DFT results

At the r2SCANh level, Rh₃Th₇ (P6₃mc) shows a net magnetic moment per formula unit of 0.00 μB.

At the r2SCAN+U+rVV10 level, Br₅Cl₂Mn₂Rb₃ (I4/mmm) shows a net magnetic moment per formula unit of 0.00 μB.

According to GGA-PBEsol, Fe₂OSe (R3̄m) (remark: not the ground state) has a net magnetic moment per formula unit of 6.18 μB.

At the r2SCAN+rVV10 level, Br₆CrCs₂In (Fm3̄m) (remark: not the ground state) shows a net magnetic moment per formula unit of 3.0 μB.

At the r²SCAN level, Cs2AuCl (Fm-3m) shows a net magnetic moment per formula unit of 0.00 μB.

At the LDA level, pyrite-type Se₂Zn (Pa3̄) shows a net magnetic moment per formula unit of 0.00 μB.

According to r²SCAN, AgGa₂Mg₅ (I4/mcm) has a net magnetic moment per formula unit of 0.00 μB.

According to r²SCAN, GaGeRe (I4mm) has a net magnetic moment per formula unit of 0.00 μB.

At the GGA-PBEsol level, BCo₂Mn (Pnma) shows a net magnetic moment per formula unit of 4.74 μB.

According to r2SCAN+rVV10, AgO₅PRu (I4/mmm) has a net magnetic moment per formula unit of 0.00 μB.

According to LDA, AlFe₄GaSn₂ (Pmmm) has a net magnetic moment per formula unit of 0.13 μB.

At the r²SCAN level, Li2CuNiO4 (I-4m2) shows a net magnetic moment per formula unit of 0.00 μB.